Simulation summary

MnPd6Sb (P4/mmm) was studied in phonons alone in PBEsol, with the spins held in order, at 300 K, where its phonon-limited mean free path of electrons at 300 K equals 8.6 nm and its phonon-limited resistivity at 300 K equals 29.26 μΩ cm.